DFT results

crystal, space group, theory, result
Fe₂VGa, No. 123, r²SCAN, conventional cell volume 48.20 Å³; number of atoms in the cell 4
L21 LaAg₂In, -, PET-MAD-S 1.6 (machine-learned potential), conventional cell volume 373.5 Å³; number of atoms in the cell 16; volume per atom 23.34 Å³
Mg₂Cu₂AgZn₅, No. 127, r²SCAN, cell volume (20 atoms) 304.0 Å³
Ge5Te4I, I4/mmm, r2SCAN+rVV10, cell volume 539.0 Å³; number of atoms in the cell 20
alpha-molybdenum(III) chloride, -, rev-vdW-DF2, volume of the unit cell 353.5 Å³; number of atoms in the cell 16
Ca₄PVS₈, No. 12, GGA-PBE, unit cell volume 604.8 Å³; number of atoms in the cell 28
Si₂NbTa₂C₅, No. 44, PET-OMAD-S (machine-learned potential), cell volume 201.0 Å³; number of atoms in the cell 20; volume per atom 10.05 Å³
Ba2CaCr2O7, Cmcm, PBE+U, unit cell volume (48 atoms) 647.0 Å³
CaRuO₃ (calcium ruthenium trioxide), No. 140, SevenNet-l3i5 (machine-learned potential), cell volume (Z = 4) 235.9 Å³
Mo₄Cr₃WMn₄Mg₄, No. 215, SevenNet-l3i5 (machine-learned potential), unit-cell volume (16 atoms) 226.9 Å³
AlPdNiIn, F-43m, r²SCAN, cell volume V 236.6 Å³; number of atoms in the cell 16
LaSnP₂, No. 123, PET-OMAD-S (machine-learned potential), cell volume V (4 atoms) 98.67 Å³